Computed values

r2SCAN with HSE06 band edges predicts that a Ti-on-Ca antisite in sphene (CaTiSiO$_5$) (C2/c, #15) (remark: further charges may be stable) has a zero-phonon line for hole capture in charge state +1 of 2.95 eV, a relaxation energy E$_{rel}$ (hole capture, initial charge +1) of 1.27 eV, an average phonon energy for hole capture in charge state +1 of 60 meV, a classical activation energy for non-radiative capture of a hole by the defect with charge +1 of 0.56 eV, an emission peak energy for radiative hole capture in charge state +1 of 1.69 eV and a spectral width of the emission at T = 300 K (h⁺ capture, initial q = +1) of 0.72 eV. r2SCAN predicts that HfRhPt4 (C2/m) has a plasma frequency ω$_p$ of 4.54 eV, a √⟨v_F²⟩ of 4.05 ×10⁵ m/s, a ρ$_{0λ}$ product of 10.8 ×10⁻¹⁶ Ω m², a min. plasma freq. of 3.93 eV, a Drude plasma energy (maximum over directions) of 4.87 eV and a ρ$_{0λ}$ along the best axis of 9.30 ×10⁻¹⁶ Ω m². PET-OMAD-S (machine-learned potential) gives scheelite-type NaO$_4$I (I4$_1$/a, #88) (+1% equibiaxial strain in (001)) an energy difference ΔE with respect to the unstrained lattice of 0.446 meV/atom and an avg. in-plane stress (+ = tension) of 0.481 GPa. r2SCAN gives rhombohedral MgGe(BO$_3$)$_2$ (R$\bar{3}$, #148) an rms vibrational amplitude of magnesium along a single axis at T = 0 K of 0.050 Å, an rms vibrational amplitude of germanium along a single axis at T = 0 K of 0.032 Å, an rms vibrational amplitude of boron along a single axis at T = 0 K of 0.049 Å and an rms vibrational amplitude of oxygen along a single axis at T = 0 K of 0.050 Å. PBEsol on HSE06 bands gives electrons in alpha-quartz SiO2 (P3221) a total density-of-states effective mass at 300 K of 0.50 m_e, an effective density of states (300 K) of 0.88 ×10¹⁹ per cm³, a calculated Seebeck coefficient S at 300 K and 1 × 10¹⁸ cm⁻³ of -350 uV/K, a modelled peak thermoelectric power factor at 300 K of 4.8 μW/(cm K²), a high-frequency dielectric constant of 2.30 and a static dielectric constant ε$_0$ of 4.5. r2SCAN predicts that a neutral Cu vacancy in Cu2ZnSiS4 (Pc) has a M$_{tot}$(with vacancy) − M$_{tot}$(pristine) of 0.00 Bohr magnetons. r2SCAN with HSE06 band edges gives an O-on-P substitution in monoclinic Au$_3$SnP$_7$ (P2$_1$/m, #11) (Wyckoff position 4f (0.28, 0.09, 0.2), growth conditions most favorable for the defect) a formation energy ΔE$_f$ with the Fermi level at the center of the bandgap of 2.36 eV. r2SCAN predicts that the (001) surface plane of tetragonal Ba$_4$Ta$_4$O$_{11}$ (P4/mmm, #123) has a surface energy σ of 1.13 J/m². r2SCAN predicts that hexagonal TlVF$_3$ (P6$_3$/mmc, #194) has a formation energy from the elements of -2.55 eV per atom. r2SCAN gives Sr2Pt4GeSi3 (P-4m2) a color coordinate L* of 83, a redness (a*) of 2, a b* (CIELAB color) of 13 and a chroma (C*$_{ab}$) of 13. r2SCAN predicts that tetragonal SrAu$_2$P (I$\bar{4}$m2, #119) has a mean ε2 over 800–2500 nm (interband only, no Drude term) of 4.7. PBEsol predicts that CsAgTeS3 (P21/c) (remark: without LO-TO splitting) has a highest optical phonon frequency at Γ of 352 cm^-1. r2SCAN+rVV10 shifted to the HSE06 gap predicts that rhombohedral NaTl$_2$HoI$_6$ (R3, #146) has a long-wavelength limit of the optical refractive index n$_∞$ of 2.10, a high-frequency dielectric constant of 4.41, a 589 nm refractive index of 2.20, a birefringence Δn at long wavelengths of 0.048, a double refraction for 589 nm light of 0.059 and a V-number of 16. PBEsol gives Sc3RuAg2 (P4/mmm) a minimum optical phonon frequency ω$_{min}$ at the Γ point (imaginary modes negative) of 77.67 cm^-1. r2SCAN gives orthorhombic ScZnGa$_6$ (Cmmm, #65) a N_3d(E$_F$) of Sc in states/(eV·Sc atom) of 0.50, a N_3d(E$_F$) of Zn in states/(eV·Zn atom) of 0.012, a N_4s(E$_F$) of Ga in states/(eV·Ga atom) of 0.095 and a N_4p(E$_F$) of Ga in states/(eV·Ga atom) of 0.23. r2SCAN gives orthorhombic CsNa$_3$P$_4$O$_{12}$·4H$_2$O (Imm2, #44) a wavenumber of the most intense infrared band of 3648 cm^-1, a maximum IR mode intensity of 2800 km/mol, a total IR intensity of 18479 km/mol and a highest infrared-active longitudinal optical mode frequency of 3672 cm^-1.